Simulation summary

r2SCAN-L run on Ge1 Nb2 Ni2 Si1 in P4mm finished: volume of the unit cell = 83.94 Å³, number of formula units Z = 1, volume per atom = 13.99 Å³
r2SCAN run on Ba2 O3 in P-6m2 finished: volume of the unit cell (Z = 1) = 97.95 Å³, volume per atom = 19.59 Å³